YTi2O5 (Pmmn), (111) surface, ending in O over O, O and TiO, from the bulk band edges
functional: HSE06
surface electron affinity: 2.59 eV

CaSb2O4 (C2/m), (60-1) surface, ending in half a plane of Sb over O, O, O, half a plane of Sb, Ca, half a plane of Sb, O, O, O, O, O, half a plane of Sb and Ca, from the bulk band edges
functional: HSE06
surface electron affinity: 2.05 eV

monoclinic Cs3AlP2 (100) (P2_1/c, monoclinic), terminated by Cs over Cs and P, from the bulk band edges
functional: HSE06
surface electron affinity: 0.53 eV

tetragonal AgCuGa2Se4 (110) (I-4, tetragonal), terminated by AgGaSe2 over Se, from the bulk band edges
functional: r²SCAN
surface electron affinity: 4.70 eV

KCNS, (010) thin film, thickness ≈ 13 Å, Se substituted for the outermost S
functional: MS2
electron affinity: 1.58 eV

orthorhombic BiInS3 (001) (Pnma, orthorhombic), film 13.0 angstroms in thickness
functional: r2SCAN+SOC
surface electron affinity: 4.54 eV

monoclinic bismuth scandium oxide (20-1), terminated by half a layer of Sc over Bi, from the bulk band edges
functional: r²SCAN
surface electron affinity: 1.79 eV

rhombohedral Rb2PbCr2O8 (0001) (R-3m, rhombohedral), terminated by Rb over 3 O, from the bulk band edges
functional: HSE06
surface electron affinity: 1.57 eV

monoclinic iron arsenide sulfide (001) (P2_1/c, monoclinic), terminated by As over S, from the bulk band edges
functional: r²SCAN
surface electron affinity: 4.43 eV

SrGe(PO4)2 (C2/m), (11-2) surface, ending in O over O and 2 O, from the bulk band edges
functional: r²SCAN
surface electron affinity: 2.95 eV

Ba2ZnN2 (I4/mmm), (110) surface, ending in Ba2ZnN2 over Ba2ZnN2, from the bulk band edges
functional: r²SCAN
surface electron affinity: 2.14 eV

triclinic Bi4Ta2O11 (010) (P-1, triclinic), terminated by BiO over O, from the bulk band edges
functional: r²SCAN
surface electron affinity: 2.42 eV

tetragonal Zn2VO(PO4)2 (100) (I4cm, tetragonal), terminated by half a layer of VO over O, from the bulk band edges
functional: HSE06
surface electron affinity: 3.49 eV

PbSe2 (Pa-3), (110) surface, ending in Se over Pb (out of Pb2Se2) and Se, from the bulk band edges
functional: r2SCAN+rVV10
surface electron affinity: 3.86 eV

PBr7 (Pnma), (011) surface, ending in Br over 2 Br, from the bulk band edges
functional: r2SCAN+rVV10
surface electron affinity: 5.15 eV

NiO2, sheet, two layers, turned 180°, O over O
functional: HSE06+D3
electron affinity: 6.78 eV